Computed values

geminite (CuHAsO4·H2O) by r2SCAN+U+rVV10 → largest sphere-integrated spin magnetic moment 0.76 μ_B
CoRuRh6 (space group #123) by r2SCAN meta-GGA → largest sphere-integrated spin magnetic moment 2.20 μ_B
Rb3Co2F7 (space group I4/mmm) by r2SCAN+U → largest sphere-integrated spin magnetic moment 2.63 μ_B
Mn5V2O8(OH)4 (space group #12) by r2SCAN+U → largest sphere-integrated spin magnetic moment 4.23 μ_B
KMn6(P3O10)(P2O7)2 (space group #11) by r2SCAN+U → largest sphere-integrated spin magnetic moment 4.27 μ_B, energy difference E_non-AM − E_AM between the most stable non-altermagnetic and altermagnetic orders -2.0 meV per magnetic atom
Na3CePu2Se6 (space group C2/m) by r2SCAN+rVV10 → largest sphere-integrated spin magnetic moment 4.82 μ_B
Ti4NiAl11 (space group #99) by r2SCAN meta-GGA → largest sphere-integrated spin magnetic moment 0.57 μ_B
YMgCo (space group #189) by r2SCAN meta-GGA → largest sphere-integrated spin magnetic moment 1.54 μ_B
PdPtF5 (space group #15) by r2SCAN meta-GGA → largest sphere-integrated spin magnetic moment 1.01 μ_B, energy difference E_non-AM − E_AM between the most stable non-altermagnetic and altermagnetic orders -89 meV per magnetic atom
Tl5MnCl8 (space group #65) by r2SCAN+U+rVV10 → largest sphere-integrated spin magnetic moment 3.78 μ_B
Mn2As (space group #6) by r2SCAN meta-GGA → largest sphere-integrated spin magnetic moment 4.04 μ_B; vs experiment: Mn2As (Cu2Sb (C38) type, P4/nmm): ordered moment = 3.5 μB (for Mn, 298 K, B site, neutron diffraction)
YCr2Si2 (space group I4/mmm) by r2SCAN meta-GGA → largest sphere-integrated spin magnetic moment 2.89 μ_B